First-principles data

r2SCAN predicts that Li₄TiOsO₆ (C2) has a nearest neighbours (Ti–O) of 1.94 Å, a nearest neighbours (Os–O) of 1.96 Å and a nearest neighbours (Li–O) of 2.02 Å.

r2SCAN+rVV10 gives Tl₂GeCl₂F₄ (C2/m) a nearest neighbours (Ge–F) of 1.80 Å, a nearest neighbours (Ge–Cl) of 2.31 Å and a nearest neighbours (Tl–F) of 2.96 Å.

r2SCAN predicts that Sr₂IrO₃ (Immm) has a nearest neighbours (Ir–O) of 1.91 Å and a nearest neighbours (Sr–O) of 2.46 Å.

r2SCAN gives Y₈Sc (I4/mmm) a nearest neighbours (Y–Y) of 3.49 Å and a nearest neighbours (Y–Sc) of 3.54 Å.

r2SCAN gives RuPtZnAl (F-43m) a nearest neighbours (Pt–Al) of 2.60 Å and a nearest neighbours (Ru–Zn) of 2.60 Å.

r2SCAN gives Ba₂CaAu₄Sn₃ (P-4m2) a nearest neighbours (Au–Sn) of 2.73 Å, a nearest neighbours (Ca–Au) of 2.92 Å and a nearest neighbours (Ba–Au) of 3.58 Å.

r2SCAN gives Sr₂Ag₄Sn₃Sb (P-4m2) a nearest neighbours (Ag–Sn) of 2.70 Å, a nearest neighbours (Ag–Sb) of 2.86 Å and a nearest neighbours (Sr–Sn) of 3.58 Å.

r2SCAN predicts that SrRh₄As₃ (P4/mmm) has a nearest neighbours (Rh–As) of 2.42 Å and a nearest neighbours (Sr–As) of 3.30 Å.

r2SCAN+U gives NaMn(SO₄)₂ (C2/m) a nearest neighbours (S–O) of 1.44 Å, a nearest neighbours (Mn–O) of 1.88 Å and a nearest neighbours (Na–O) of 2.36 Å.

r2SCAN gives VMnRh₄Ga₂ (P4/mmm) a nearest neighbours (Rh–Ga) of 2.59 Å, a nearest neighbours (V–Rh) of 2.59 Å and a nearest neighbours (Mn–Rh) of 2.63 Å.

r2SCAN predicts that V₃RhN (Pm-3m) has a nearest neighbours (V–N) of 1.95 Å and a nearest neighbours (V–Rh) of 2.76 Å.

r2SCAN gives ScHf₅Zr₆ (Cmmm) a nearest neighbours (Hf–Hf) of 3.13 Å, a nearest neighbours (Hf–Zr) of 3.17 Å and a nearest neighbours (Sc–Zr) of 3.21 Å.

r2SCAN predicts that Rb₄NaMg₃F₁₂ (Im-3m) has a nearest neighbours (Mg–F) of 1.92 Å, a nearest neighbours (Na–F) of 2.23 Å and a nearest neighbours (Rb–F) of 2.93 Å.

r2SCAN+U gives FeGeF₆ (P-1) a nearest neighbours (Ge–F) of 1.79 Å and a nearest neighbours (Fe–F) of 2.05 Å.

r2SCAN predicts that Ca₂Pt₄Al₃Ge (P-4m2) has a nearest neighbours (Pt–Al) of 2.45 Å, a nearest neighbours (Pt–Ge) of 2.52 Å and a nearest neighbours (Ca–Pt) of 3.27 Å.

r2SCAN+rVV10 gives Ra₃Ti₂S₇ (I4/mmm) a nearest neighbours (Ti–S) of 2.41 Å and a nearest neighbours (Ra–S) of 3.25 Å.